Simulation summary

formula, space group, functional, magnetization M [μB per atom]
CsTaCl6 (caesium hexachlorotantalate), #216, rev-vdW-DF2, 0.0